First-principles data

| Formula | Space group | Theory | Result |
|---|---|---|---|
| TaNbMo₂As₈ | P1, triclinic | DFT-LDA | conventional cell volume 204.7 Å³; number of formula units Z 1 |
| Ca₄In₃Ge | Pmm2, orthorhombic | r2SCAN meta-GGA | volume of the conventional unit cell 234.4 Å³; number of formula units Z 1; volume per atom 29.30 Å³ |
| Sr2TiNbO6 | I4/m | DFT (PBEsol) | unit-cell volume (Z = 2) 247.0 Å³ |
| SnGe₃Si₂N₈ | Pm, monoclinic | MACE-MPA-0 (machine-learned potential) | conventional cell volume (14 atoms) 176.4 Å³ |
| AuInSn | P42/mmc | SCAN+rVV10 | volume of the conventional unit cell (Z = 2) 140.6 Å³ |
| 2H-gallium antimonide | - | DFT (PBEsol) | unit cell volume (4 atoms) 113.4 Å³ |
| TiNi2Sn | Fm-3m | r2SCAN+rVV10 | volume of the unit cell (Z = 4) 221.1 Å³ |
| C₁₁H₈O₄ | P1̄, triclinic | r2SCAN+rVV10 | volume of the unit cell 434.2 Å³; number of atoms in the cell 46 |
| Ba₂Ag | I4/mcm, tetragonal | HSE06 hybrid DFT | unit cell volume 552.5 Å³; number of atoms in the cell 12; volume per atom 46.04 Å³ |
| BST50 | P4/mmm, tetragonal | r2SCAN meta-GGA | conventional cell volume (10 atoms) 123.8 Å³ |
| ilmenite-type ZnTiO3 | R-3 | HSE06 hybrid DFT | cell volume (hexagonal axes, Z = 6) 309.4 Å³; volume per atom 10.31 Å³ |
| HfWC | P31m, trigonal | r2SCAN+SOC | volume of the unit cell (Z = 3) 125.3 Å³ |